Computed values

1. VMoCo6 in #123: r2SCAN + spin-orbit coupling magnetic hardness parameter 0.61, bound on the energy product 27 kJ/m³, spin magnetisation 0.37 T
2. PuNi3-type ThFe3: r2SCAN + spin-orbit coupling magnetic hardness parameter 0.95, bound on the energy product 269 kJ/m³, spin magnetisation 1.16 T [lab value: saturation moment per atom 1.03 μB (PuNi3 type, 0 K)]